When AcICl3 (P-1) is calculated with r²SCAN+rVV10, the conventional cell volume is 641.6 Å³ and the number of atoms in the cell is 20. We ran r²SCAN on TaNb2VO10 (Pm) and found that its unit-cell volume is 227.8 Å³ and its number of formula units Z is 1. We ran HSE06 on Ag2BeGeSe4 (I-4) and found that its unit cell volume (Z = 2) is 369.3 Å³ and its volume per atom is 23.08 Å³. We ran HSE06 on AgCd2InS4 (I-42m) and found that its unit-cell volume is 402.1 Å³, its number of atoms in the cell is 16 and its volume per atom is 25.13 Å³. When Cs4NF (C2/m) is calculated with PBE, the cell volume V is 545.4 Å³ and the number of formula units Z is 2. When Np3Ga8 (P6/mmm) is calculated with r²SCAN, the unit cell volume is 242.7 Å³, the number of atoms in the cell is 11 and the volume per atom is 22.06 Å³. We ran r²SCAN on Cu2SnTe3 (Imm2) and found that its volume of the unit cell is 344.5 Å³ and its number of formula units Z is 2. We ran r²SCAN+D3(BJ) on Ca2Cu2SbAs (P-6m2) and found that its unit-cell volume is 126.5 Å³ and its number of formula units Z is 1. We ran LDA on ReSSe (P3m1) (remark: doubtful: it relaxed to a cell whose proportions differ from the given one's by over 8%) and found that its unit cell volume (9 atoms) is 157.7 Å³. We ran r²SCAN on AmGeF7 (P21) and found that its unit cell volume (Z = 2) is 259.0 Å³. We ran CHGNet 0.3.0+D3(BJ) (machine-learned potential) on TiGeO4 (P-421m) and found that its cell volume (Z = 2) is 120.6 Å³. We ran PBE on Mg2ZnGe (Cmcm) and found that its volume of the unit cell (16 atoms) is 307.6 Å³. When Ca4Al2Sb2Se3 (P63/mmc) is calculated with r²SCAN, the unit-cell volume is 598.6 Å³ and the number of atoms in the cell is 22. When PtNi3GeSi3 (Pm) is calculated with PBE, the cell volume V is 107.3 Å³, the number of atoms in the cell is 8 and the volume per atom is 13.41 Å³. When Cs2NaNbSe4 (I-42m) is calculated with r²SCAN, the unit cell volume is 569.1 Å³ and the number of atoms in the cell is 16. We ran SevenNet-l3i5+D3(BJ) (machine-learned potential) on Ba3CaZr4O12 (P-42m) and found that its unit cell volume is 293.9 Å³ and its number of atoms in the cell is 20.